DFT results

CuBC<sub>4</sub>N<sub>4</sub> in P-43m, hole-type charge carriers by r²SCAN + spin-orbit coupling (remark: The holes are so heavy that they may hop rather than move in bands, which the calculation assumes) → Seebeck coefficient S at T = 900 K and doping concentration 1e+18 cm⁻³ 893 μV K⁻¹, Seebeck coefficient S at T = 900 K and doping concentration 1e+19 cm⁻³ 695 μV K⁻¹, Seebeck coefficient S at T = 900 K and doping concentration 1e+20 cm⁻³ 496 μV K⁻¹, Seebeck coefficient S at T = 900 K and doping concentration 1e+21 cm⁻³ 297 μV K⁻¹
Mn<sub>3</sub>Si in contact with a-HfO<sub>2</sub> by r²SCAN with HSE06 band edges (remark: a learned potential made the glass; doubtful) → hole Schottky barrier 3.894 eV